Calculated properties

HSE06 gives the chalcopyrite-type AgFeS2(101) surface (terminated by a half-occupied layer of S over Fe, from the bulk band edges) a surface ionization energy of 6.82 eV.
r2SCAN gives the O11 P4 Zn1(010) surface (space group P-1) (terminated by a half-occupied layer of O over O, a half-occupied layer of O and P2O2, from the bulk band edges) a surface ionization energy of 9.84 eV.
r2SCAN gives the orthorhombic MgSiN2(100) surface a surface ionization energy of 4.91 eV.
HSE06 gives the (11-1) surface of Be2Sn2AsP3 (space group C2) (ending in As over BeSn, from the bulk band edges) a surface ionization energy of 5.34 eV.
r2SCAN predicts that the Bi2 O9 Sr1 Ta2(010) surface (space group Aea2) (terminated by a half-occupied layer of O over Ta, from the bulk band edges) has a surface ionization energy of 8.75 eV.
r2SCAN+rVV10 predicts that the As4 Ge1 Se7(0001) surface (space group P-3m1) (terminated by Se over As, Se and Ge, from the bulk band edges) has a surface ionization energy of 5.18 eV.
r2SCAN predicts that the Cr4 Ge1 S8(110) surface (space group F-43m) (terminated by S (out of CrS2) over CrS (out of CrS2) and Cr2GeS4, from the bulk band edges) has a surface ionization energy of 5.78 eV.
r2SCAN predicts that the (201) surface of Bi2MgO6 (space group P42/mnm) (ending in O over Bi, O, O and Mg, from the bulk band edges) has a surface ionization energy of 6.39 eV.
HSE06 gives the Cu1 Ga1 Te4 Zn2(001) surface (space group I-42m) (terminated by a half-occupied layer of Zn over 2 Te, from the bulk band edges) a surface ionization energy of 5.11 eV.
r2SCAN gives the Cd1 S1 Se1 Zn1(10-14) surface (space group R3m) (terminated by Zn over Se, from the bulk band edges) a surface ionization energy of 6.10 eV.
r2SCAN+rVV10 predicts that the C8H12Li2N2O13(100) surface (space group P21/m) (terminated by 2 H over H2O4, from the bulk band edges) has a surface ionization energy of 7.37 eV.
HSE06 predicts that the Cd1 Cu4 S8 Sn2 Zn1(001) surface (space group P-42m) (terminated by a half-occupied layer of Cu over 2 S and ZnSn, from the bulk band edges) has a surface ionization energy of 5.51 eV.
r2SCAN gives the Al1 Ge1 Te1(0001) surface (space group R-3m) a surface ionization energy of 4.98 eV.
r2SCAN+rVV10 gives the ordered Mg0.4Cd0.6Se(1110) surface (space group I-4m2) (terminated by Mg2Cd3Se5 over Mg2Cd3Se5, from the bulk band edges) a surface ionization energy of 6.19 eV.
r2SCAN gives the K1 Nd1 O8 W2(110) surface (space group C2/m) (terminated by O over O and KNdO2, from the bulk band edges) (remark: 4f levels left out) a surface ionization energy of 6.48 eV.
r2SCAN predicts that the B6 Ba7 O18 Sn1(11-20) surface (space group R-3) (terminated by a half-occupied layer of Ba2O2 over Ba, from the bulk band edges) has a surface ionization energy of 3.79 eV.
r2SCAN+rVV10 predicts that the chalcopyrite BeSnAs2(110) surface has a surface ionization energy of 5.15 eV.
HSE06 gives the In3 S5 Tl1(010) surface (space group C2/m) (terminated by In3 S5 Tl1 over In3 S5 Tl1, from the bulk band edges) a surface ionization energy of 6.66 eV.
r2SCAN+rVV10 gives the pyrite-type ZnSe2(100) surface a surface ionization energy of 5.18 eV.
HSE06 gives the Ag1 Al4 In1 Te8(001) surface (space group C2) (terminated by a half-occupied layer of Te over Al, Te, Te and InAl, from the bulk band edges) a surface ionization energy of 5.40 eV.
r2SCAN+rVV10 predicts that the C28H28CuN14(111) surface (space group P-1) (terminated by H over N (out of C2HN2), C, H (out of CH), C, HN2, C (out of CH), CHN, H, H, H, C2HN (out of C2HN2), CH, CH3 and C2H2, from the bulk band edges) has a surface ionization energy of 5.48 eV.
r2SCAN gives the (001) surface of Cu3V2O9(O2) (space group C2/m) (ending in half a plane of O over O, 3 Cu, O, O, 2 O, V and O, from the bulk band edges) a surface ionization energy of 6.39 eV.
HSE06 predicts that the Ga2 Mg2 S4 Se1(0001) surface (space group P-3m1) (terminated by S over Ga, from the bulk band edges) has a surface ionization energy of 5.28 eV.
HSE06 predicts that the Al2 Bi4 Sr3(10-1) surface (space group C2/c) (terminated by AlBi over Sr, from the bulk band edges) has a surface ionization energy of 3.68 eV.
HSE06 gives the Gd1 La7 O12(011) surface (space group I212121) (terminated by La4O6 over LaO2, from the bulk band edges) a surface ionization energy of 5.07 eV.
N12-SX gives the Ni1 O4 Ta1(110) surface (space group I41md) (d_slab = 4.6 Å) a surface ionization energy of 8.81 eV.
r2SCAN gives the Cd2 P5(110) surface (space group F-43m) a surface ionization energy of 5.45 eV.
HSE06 gives the (001) surface of RbGd2CuSe4 (space group Cmcm) (ending in RbCuSe over Se, from the bulk band edges) a surface ionization energy of 4.61 eV.
r2SCAN+U+rVV10 predicts that the MnSO3·3H2O(10-1) surface (space group P21/c) (terminated by H (out of OH) over OH, OH, S, O (out of OH), H, O, Mn, OH2, O, O, OH2, Mn, O, H, OH, S, OH, OH, OH, OH, S, OH and H, from the bulk band edges) has a surface ionization energy of 6.11 eV.
TM predicts that a sheet of CeH2P2O6 (space group P-3m1) (2 layers) has a surface ionization energy of 6.69 eV.
r2SCAN gives the Ag1 F1 Hg1 S1(011) surface (space group Pmma) a surface ionization energy of 5.76 eV.
HSE06 predicts that the Co1 Nb2 O6(100) surface (space group Pbcn) (terminated by a half-occupied layer of Co over O, from the bulk band edges) has a surface ionization energy of 5.83 eV.